Calculated properties

| Compound | Symmetry | Theory | Result |
|---|---|---|---|
| Au2 Mg1 Sr1 Zn2 | P-3m1 | r2SCAN+SOC | unit cell volume (Z = 1) 125.5 Å³ |
| Nb4BC7 | P-6m2 | PBEsol | conventional cell volume 106.5 Å³; number of formula units Z 1 |
| LiNbWO6 | R3 | SevenNet-0 (machine-learned potential) | unit-cell volume (hexagonal axes) 332.2 Å³; number of atoms in the cell 27 |
| Cd4 Se2 Sn1 Te3 | R3m | PBEsol | unit cell volume (hexagonal axes, Z = 3) 773.5 Å³; volume per atom 25.78 Å³ |
| O6 Sn1 Sr2 Ti1 | P4/mmm | SevenNet-0 (machine-learned potential) | unit cell volume (Z = 1) 130.8 Å³ |
| half-Heusler MnIrSn | - | optB86b-vdW | volume of the conventional unit cell (12 atoms) 227.4 Å³; volume per atom 18.95 Å³ |
| Zr5GeSb3 | Cmcm | r2SCAN | conventional cell volume (Z = 4) 775.1 Å³; volume per atom 21.53 Å³ |
| LiInF4 | Pbcn | r2SCAN+rVV10 | unit cell volume (Z = 4) 272.4 Å³ |
| Y6FeAs2 | P-62m | MACE-MPA-0 (machine-learned potential) | volume of the conventional unit cell (Z = 1) 219.4 Å³; volume per atom 24.38 Å³ |
| Fe1 Li3 O5 Pd1 | P2_1/m | r2SCAN+U | unit cell volume 183.6 Å³; number of formula units Z 2 |
| Ni8AuInSn2 | P3m1 | PBEsol | unit cell volume 159.2 Å³; number of atoms in the cell 12 |
| Cs2BeCo2Se4 | P42/nnm | r2SCAN | volume of the unit cell 487.4 Å³; number of atoms in the cell 18 |
| Br1 Te1 | C2/m | rev-vdW-DF2 | unit-cell volume (Z = 8) 530.9 Å³; volume per atom 33.18 Å³ |
| B19 TiNi | Pmma | MACE-MPA-0 (machine-learned potential) | unit cell volume 53.91 Å³; number of formula units Z 2 |
| Cu1 N2 Sr2 | I4/mmm | r2SCAN | unit cell volume 182.7 Å³; number of atoms in the cell 10 |
| C3 Ga2 Ta4 | P6_3/mmc | r2SCAN | cell volume V (Z = 2) 243.9 Å³ |